Calculated properties

- TaFeAl2 (P-3m1): r²SCAN cell volume V (Z = 1) 61.24 Å³
- SrPt₂In₃ (P6/mmm): r²SCAN cell volume V 406.1 Å³, number of formula units Z 3